CsI2In [P2_1/c]
functional: hybrid DFT (HSE06)
calculated smallest valence-to-conduction band separation at the same k-point: 2.51 eV

AgPt9Zn2 [P4/mmm]
functional: DFT (r2SCAN)
Zn-site Vzz: -0.52 ×10²¹ V/m²
Zn quadrupolar asymmetry parameter ηQ: 0.00
unsigned quadrupole coupling constant (QCC) of Zn: 1.53 MHz
highest Zn NQR frequency: 0.459 MHz